{"formula": "fluorite-type PtGa2", "sg": "Fm-3m, #225", "xc": "r2SCAN", "volume of the unit cell [Å³]": 209.0, "number of atoms in the cell": 12, "volume per atom [Å³]": 17.42}
{"formula": "cubic Cs2NaAlF6", "sg": "Fm-3m, #225", "xc": "PBEsol", "unit cell volume (40 atoms) [Å³]": 631.2}
{"formula": "orthorhombic ZrTa2C3", "sg": "Immm, #71", "xc": "PET-OMat-S (machine-learned potential)", "unit-cell volume (12 atoms) [Å³]": 140.9, "volume per atom [Å³]": 11.74}
{"formula": "InB3N2P2", "sg": "P21/m", "xc": "PBE+D3(BJ)", "volume of the unit cell [Å³]": 216.0, "number of atoms in the cell": 16}
{"formula": "tetragonal Cs2PdSe8", "sg": "I4_1/acd, #142", "xc": "rVV10", "volume of the conventional unit cell [Å³]": 2954, "number of atoms in the cell": 88}
{"formula": "In", "sg": "Im-3m", "xc": "MACE-MPA-0 (machine-learned potential)", "cell volume V (2 atoms) [Å³]": 55.01, "volume per atom [Å³]": 27.50}
{"formula": "tetragonal AgCa2GaTe4", "sg": "I-42m, #121", "xc": "HSE06", "conventional cell volume (Z = 2) [Å³]": 601.3}
{"formula": "rutile GeO2", "sg": "P4_2/mnm, #136", "xc": "rigid-ion Morse (force field)", "cell volume (Z = 2) [Å³]": 56.42}
{"formula": "CuAlS2", "sg": "Pmc21", "xc": "r2SCAN", "conventional cell volume (8 atoms) [Å³]": 146.8}
{"formula": "monoclinic NaAg2AuS2", "sg": "C2/m, #12", "xc": "HSE12", "cell volume V [Å³]": 337.3, "number of atoms in the cell": 12}
{"formula": "buetschliite (K2CaC2O6)", "xc": "MACE-MPA-0+D3(BJ) (machine-learned potential)", "unit-cell volume (hexagonal axes, 33 atoms) [Å³]": 462.5}
{"formula": "orthorhombic CsGaBr4", "sg": "Pnma, #62", "xc": "PET-OMAD-S (machine-learned potential)", "volume of the conventional unit cell [Å³]": 902.2, "number of formula units Z": 4}